DFT results

Formula & Symmetry & Theory & Remark & Result \\
\hline
InRh$_{2}$Dy & Fm$\bar{3}$m & PBE & - & unit cell volume 293.0 Å³; number of atoms in the cell 16 \\
TaNb2WO8 & P-1 & PBEsol & - & unit cell volume 137.7 Å³; number of atoms in the cell 12 \\
ScAu2 & I4/mmm & PBE & - & volume of the conventional unit cell (Z = 2) 112.0 Å³ \\
CrTiO$_{2}$Cl$_{2}$ & Pmm2 & rVV10 & - & volume of the unit cell (6 atoms) 99.48 Å³ \\
magnesium boron nitride & P4/mmm & LDA & - & cell volume (Z = 1) 73.80 Å³ \\
Li2BiAsF12 & P-1 & PBE & - & unit-cell volume 221.9 Å³; number of atoms in the cell 16 \\
IrLi$_{3}$O$_{4}$ & Cmmm & OFR2 & not the ground state & unit-cell volume 143.2 Å³; number of atoms in the cell 16 \\
ZrCaNa$_{2}$F$_{8}$ & I$\bar{4}$ & r2SCAN & - & volume of the conventional unit cell (Z = 2) 311.3 Å³ \\
Pd2Ni4Zn5Cd & I4/mmm & PBEsol & - & cell volume 305.7 Å³; number of atoms in the cell 24 \\
Sn$_{2}$Fe$_{2}$OsRuZr$_{2}$ & P$\bar{4}$2m & r2SCAN+rVV10 & - & cell volume 252.7 Å³; number of atoms in the cell 16; volume per atom 15.79 Å³ \\
InGaAl2O6 & Cm & r2SCAN & - & unit-cell volume 217.6 Å³; number of atoms in the cell 20; volume per atom 10.88 Å³ \\
AlCoNbLi & F$\bar{4}$3m & HSE06 & - & unit cell volume (Z = 4) 203.9 Å³; volume per atom 12.74 Å³ \\
half-Heusler IrTaGe & - & r2SCAN & - & volume of the conventional unit cell (12 atoms) 214.2 Å³ \\
Ga$_{2}$ZnBa$_{2}$ & Immm & r2SCAN & - & volume of the conventional unit cell (10 atoms) 305.9 Å³; volume per atom 30.59 Å³ \\
PtSn$_{2}$NbS$_{8}$ & P2/m & rVV10 & - & volume of the unit cell 267.0 Å³; number of formula units Z 1 \\
Cd$_{5}$PbSe$_{5}$Te & Cm & PET-OMat-S+D3(BJ) (machine-learned potential) & - & volume of the unit cell 731.2 Å³; number of formula units Z 2 \\
Ni3Au2CuSn6 & P-31m & PBEsol & - & unit cell volume 224.2 Å³; number of formula units Z 1 \\
TaTiMn & Imma & SevenNet-l3i5 (machine-learned potential) & - & volume of the conventional unit cell 180.0 Å³; number of formula units Z 4 \\
scheelite-type potassium perruthenate & - & PBE & - & unit cell volume 430.5 Å³; number of atoms in the cell 24 \\
PbAg$_{2}$Br$_{4}$ & C2/m & MACE-MPA-0 (machine-learned potential) & - & unit cell volume (Z = 2) 492.1 Å³ \\
Cu$_{3}$Ag$_{2}$Pt & R3m & r2SCAN & - & unit cell volume (hexagonal axes, Z = 3) 255.6 Å³ \\
cubic zirconium nitride & - & PBE & - & volume of the unit cell 96.32 Å³; number of atoms in the cell 8; volume per atom 12.04 Å³ \\
TaNbAsP & Cm & SevenNet-l3i5 (machine-learned potential) & - & unit-cell volume 272.1 Å³; number of atoms in the cell 16 \\
ZnNi$_{12}$O$_{16}$H$_{10}$F$_{4}$ & C2/m & r2SCAN+U & - & cell volume V 737.0 Å³; number of formula units Z 2; volume per atom 8.570 Å³ \\